Computed values

Crystal & Symmetry & System & Theory & Mean electron effective mass [electron masses] \\
\hline
Mg6SnO8 & Fm-3m & -0.75% biaxial strain in the (001) plane & GGA-PBEsol & 0.34 \\
Tl2Ac2US6 & C2/m & - & r²SCAN+rVV10 & 14.00 \\